Calculated properties

## CaSr2Ra3Se3Te3 (Cm)
DD-r²SCANH results
computed band gap: 3.2 eV

## niobium nickel germanide (NbNiGe) (I4/mmm)
DFT (r2SCAN) results
electrons per atom (filled shells, Nb 4d): 4.4
band centre from the Fermi level (filled shells, Nb 4d): -2.60 eV
electrons per atom (filled shells, Ni 3d): 8.8
band centre from the Fermi level (filled shells, Ni 3d): -2.37 eV
electrons per atom (filled shells, Ge 4s): 1.3
band centre from the Fermi level (filled shells, Ge 4s): -9.90 eV

## InLiGeS4 (I-4)
WC results
computed band gap: 2.5 eV

## intermetallic ScIrGa2 (P2_1/m)
DFT (r2SCAN) results
electrons per atom (filled shells, Ga 4p): 2.3
band centre from the Fermi level (filled shells, Ga 4p): -3.47 eV

## scandium manganese platinum carbide (Sc2MnPtC) (P4/mmm)
DFT (r2SCAN) results
remark: metallic, and in good metals electrons carry most of the heat
bulk over shear modulus: 1.62
longitudinal sound speed: 5.65 km/s
transverse sound speed: 3.29 km/s
mean sound speed: 3.65 km/s
Debye temperature: 436 K
minimum lattice thermal conductivity: 1.1 W/(m K)

## C18H18O2 (P-1)
r²SCAN+rVV10 results
distance to the next valence band: 0.02 eV

## Zn2PdRhMg2Li2 (P-4m2)
DFT (r2SCAN) results
width of hyperbolic range: 0.00 eV
mean interband ε2 from 800 to 2500 nm: 28

## MoWTe3Se (P3m1)
r²SCAN+rVV10 results
shear modulus: 32.6 GPa
Young's modulus: 78.1 GPa
Poisson ratio: 0.20
density: 8.44 g/cm³
hydrostatic bulk modulus: 35.3 GPa
universal anisotropy index: 2.4

## CdHOBr (P6_3mc)
HISS results
computed smallest direct gap: 3.478 eV

## barium antimonide (Ba8Sb) (I4/mmm)
DFT (r2SCAN) results
energy of formation: -0.3 eV per atom

## intermetallic Ta5Ru3 (Cmmm)
DFT-PBEsol results
energy of formation: -0.3 eV per atom

## HfZnIn2 (P4/mmm)
DFT (r2SCAN) results
mean Bader charge (Hf): 1.18 e
mean Bader charge (Zn): -0.36 e
mean Bader charge (In): -0.41 e

## NbIn3P2Cl2 (Fmm2)
r²SCAN+rVV10 results
energy of formation: -0.5 eV per atom

## scandium iridium germanide (Sc2Ir5Ge) (Pbam)
DFT (r2SCAN) results
computed band gap: 0.0 eV

## sodium magnesium tin sulfide (Na2MgSn2S6) (C2/m)
hybrid DFT (HSE06) results
highest vibration at Γ, without the longitudinal shift, in HSE06: 337 cm⁻¹
scattering efficiency of the strongest Raman line above 50 cm⁻¹ in HSE06: 675.3 10⁻⁹ per cm and steradian
scattering efficiency of all the Raman lines above 50 cm⁻¹, longitudinal ones aside, in HSE06: 1286.2 10⁻⁹ per cm and steradian
share of the strongest Raman line in the spectrum's area, in HSE06: 53 %
frequency of the strongest Raman line in HSE06: 316 cm⁻¹

## potassium cobalt fluoride (KCoF3) (P4/mmm)
hybrid DFT (HSE06) results
net moment: 0.0 μB per atom